First-principles data

Ga5AsSb4 (space group I-4) was studied in LDA, where its unit cell volume equals 538.0 Å³ and its number of formula units Z equals 2.

Within r2SCAN+U, rhombohedral Ni2Sn3O8 (space group R-3m, #166) is found to have a unit cell volume (hexagonal axes) of 492.6 Å³ and a number of atoms in the cell of 39.

Co2MnNiB2 (space group Fmm2) was studied in PBEsol, where its conventional cell volume equals 207.5 Å³ and its number of atoms in the cell equals 24.

Sc2AsPO6 (space group R3m) was studied in MACE-MPA-0+D3(BJ) (machine-learned potential), where its conventional cell volume (hexagonal axes, 30 atoms) equals 440.7 Å³.

Within rev-vdW-DF2, monoclinic Sn4Se3S (space group Cm, #8) is found to have a conventional cell volume of 420.3 Å³, a number of atoms in the cell of 16 and a volume per atom of 26.27 Å³.

Within optB88-vdW, monoclinic Cu2SiSe3 (space group Cc, #9) is found to have a unit cell volume of 513.8 Å³ and a number of formula units Z of 4.

Within MACE-MPA-0 (machine-learned potential), Ga2AlPAs2 (space group P3m1) is found to have a unit cell volume of 135.4 Å³ and a number of formula units Z of 1.

rhombohedral Co2AuSn4 (space group R-3m, #166) was studied in PBEsol, where its unit-cell volume (hexagonal axes, 21 atoms) equals 399.0 Å³.

monoclinic Pt7Ag4 (space group C2/m, #12) was studied in r2SCAN, where its volume of the unit cell equals 348.9 Å³ and its number of atoms in the cell equals 22.

Within r2SCAN+D4, SbAsTe3 (space group R3m) is found to have a unit cell volume (hexagonal axes) of 460.9 Å³ and a number of atoms in the cell of 15.

orthorhombic K2MnS2 (space group Ibam, #72) was studied in PBE (remark: not the ground state), where its volume of the unit cell equals 555.0 Å³ and its number of atoms in the cell equals 20.

Within PBEsol, orthorhombic BaSrAu3Pb4As (space group Pmm2, #25) is found to have a volume of the unit cell of 278.1 Å³, a number of atoms in the cell of 10 and a volume per atom of 27.81 Å³.

low cristobalite (silicon dioxide) was studied in PBEsol, where its unit cell volume equals 177.7 Å³ and its number of formula units Z equals 4.

orthorhombic CaNi4Ge (space group Cmmm, #65) was studied in r2SCAN, where its unit cell volume (12 atoms) equals 165.7 Å³ and its volume per atom equals 13.81 Å³.

Within r2SCAN, monoclinic LiScZrCoCu2Al3 (space group Pm, #6) is found to have a volume of the conventional unit cell (Z = 1) of 141.4 Å³.

Within r2SCAN, monoclinic Cs2Na2Mg3CdSb4 (space group Cm, #8) is found to have a volume of the conventional unit cell of 781.4 Å³ and a number of atoms in the cell of 24.

monoclinic NpPuO6Br2 (space group C2/m, #12) was studied in r2SCAN+U, where its unit cell volume (20 atoms) equals 424.4 Å³.

Within LDA, trigonal HfSn2S3Se3 (space group P3m1, #156) is found to have a cell volume of 203.1 Å³ and a number of atoms in the cell of 9.

Within vdW-DF3-opt1, monoclinic GeAsSe (space group C2/m, #12) is found to have a conventional cell volume of 290.8 Å³ and a number of atoms in the cell of 12.

orthorhombic CoPtAgCu (space group Pmm2, #25) was studied in PBEsol, where its volume of the unit cell equals 54.40 Å³, its number of formula units Z equals 1 and its volume per atom equals 13.60 Å³.

Within r2SCAN+rVV10, orthorhombic Sc4C2S (space group Cmcm, #63) is found to have a unit cell volume (28 atoms) of 431.2 Å³ and a volume per atom of 15.40 Å³.

CaY2O4 (space group Cmcm) was studied in r2SCAN, where its unit-cell volume (Z = 4) equals 394.8 Å³ and its volume per atom equals 14.10 Å³.

Within r2SCAN, hexagonal Hf4NiGaN2 (space group P-6m2, #187) is found to have a volume of the conventional unit cell (8 atoms) of 118.0 Å³.

Within PET-MAD-S 1.6 (machine-learned potential), rutile hafnia (space group P42/mnm, #136) is found to have a cell volume V (6 atoms) of 75.15 Å³ and a volume per atom of 12.53 Å³.